ordered BaHf<sub>0.5</sub>Zr<sub>0.5</sub>O<sub>3</sub> (space group P4/mmm, #123) / SevenNet-0 (machine-learned potential) / unit cell volume (10 atoms) 151.2 Å³